Computed values

crystal, space group, functional, result
tetragonal CuLi₂CsO₂, I4/mmm, MACE-MPA-0 (machine-learned potential), unit cell volume 174.2 Å³; number of atoms in the cell 12; volume per atom 14.51 Å³
rhombohedral Al₅As₂P₃, R3m, r²SCAN+D4, unit cell volume (hexagonal axes) 638.1 Å³; number of formula units Z 3; volume per atom 21.27 Å³
In2GaN3, Pm, DFT-PBEsol, unit cell volume 168.4 Å³; number of formula units Z 2
tetragonal PtLaSi, I4₁md, r²SCAN+rVV10, unit cell volume (Z = 4) 264.0 Å³
monoclinic WMg₃N₄, P2/c, DFT-r2SCAN, unit cell volume (16 atoms) 162.4 Å³
orthorhombic WV₂Ta₃, Cmmm, DFT-PBEsol, unit cell volume 189.6 Å³; number of atoms in the cell 12
B2 AuY, Pm3̄m, DFT-HSE06, unit cell volume 46.36 Å³; number of formula units Z 1
rhombohedral GeSe, -, r²SCAN+rVV10, "unit cell volume (hexagonal axes, Z = 3) 137.5 Å³"
monoclinic TeCl₃, Cm, HSE06+D3, unit cell volume 518.4 Å³; number of formula units Z 4
tetragonal Ca₄PS₂Cl, I4/mmm, OFR2, unit cell volume 370.1 Å³; number of atoms in the cell 16
In2B2NSb3, P3m1, DFT-HSE06, unit cell volume (Z = 1) 170.4 Å³; volume per atom 21.30 Å³
orthorhombic B₂NP, Pmc2₁, GFN1-xTB (tight binding), unit cell volume 70.37 Å³; number of formula units Z 2